First-principles data

crystal  method  remark  work of interfacial separation per unit area [J/m^2]  adhesion energy W<sub>ad</sub> (capped at twice the metal's surface energy) [J/m^2]  contact angle θ [deg]
Ir(001) on corundum-type In<sub>2</sub>O<sub>3</sub>(01−12)  r2SCAN+rVV10  this method failed a lab check: a work of adhesion's change between two substrates  2.26  2.26  111